DFT results

| crystal | functional | remark | result |
|---|---|---|---|
| hexagonal InN(10-10) grown on monoclinic SrNb2O6(101) | r²SCAN+rVV10 | - | W_sep 1.65 J m⁻²; shortest nearest-neighbour distance across the interface 2.06 Å; dipole-induced potential shift at the interface -0.23 eV |
| orthorhombic ZrGe2(001) grown on orthorhombic LaGaO3(100) | r²SCAN+rVV10 | this method failed a lab check: work of separation | W_sep 1.35 J m⁻² |
| tetragonal AlInP2(112) [zincblende (110)] grown on tetragonal AlGaAs2(100) [zincblende (110)], lattice match 3 | r²SCAN+rVV10 | - | W_sep 2.02 J m⁻²; smallest atom-to-atom distance between the two slabs 2.36 Å; dipole-induced energy shift at the interface -0.02 eV |
| P6/mmm YSi2(11-20) on P63/mmc YSF(0001) | r²SCAN+rVV10 | this method failed a lab check: work of separation | W_sep 0.91 J m⁻² |
| cubic TaC(100) grown on hexagonal TaSi2(10-10) | r²SCAN+rVV10 | - | W_sep 2.81 J m⁻²; shortest nearest-neighbour distance across the interface 1.97 Å; work function difference (film minus the substrate) -0.07 eV |
| orthorhombic Nb2B3(010) grown on hexagonal Ti5Si3(10-11) | r²SCAN+rVV10 | - | W_sep 4.54 J m⁻²; shortest nearest-neighbour distance across the interface 2.47 Å; work function difference (film minus the substrate) 0.674 eV |
| hexagonal ZrNi3(10-10) grown on monoclinic MgMoO4(110) | r²SCAN+rVV10 | this method failed a lab check: work of separation | W_sep 1.71 J m⁻² |
| orthorhombic Ti3B4(001) grown on orthorhombic La4O4Se3(110) | r²SCAN+rVV10 | this method failed a lab check: work of separation | W_sep 2.06 J m⁻² |
| rhombohedral RbNdSe2(10-11) grown on tetragonal AgAlSe2(110) | r²SCAN+rVV10 | - | W_sep 0.55 J m⁻²; shortest nearest-neighbour distance across the interface 2.38 Å; dipole-induced potential shift at the interface -1.69 eV |
| hexagonal MoN(10-10) grown on rhombohedral CaCN2(01-12) | r²SCAN+rVV10 | this method failed a lab check: work of separation | W_sep 1.49 J m⁻² |
| fcc Cu(110) grown on cubic Pd16S7(110) | r²SCAN+rVV10 | - | W_sep 3.16 J m⁻²; shortest nearest-neighbour distance across the interface 2.21 Å; work function difference (film minus the substrate) -0.43 eV |
| cubic CdSe(110) grown on wolframite InNbO4(110) | r²SCAN+rVV10 | - | W_sep 0.53 J m⁻²; shortest nearest-neighbour distance across the interface 2.23 Å; dipole-induced potential shift at the interface 0.00 eV |